Calculated properties

AuInSe₂ (gold indium selenide) (R3̄m) was studied in hybrid DFT (HSE06), where its conventional cell volume (hexagonal axes) equals 332.3 Å³, its number of formula units Z equals 3 and its volume per atom equals 27.69 Å³. BrGeI (C2/m) was studied in rev-vdW-DF2, where its conventional cell volume (Z = 4) equals 394.8 Å³.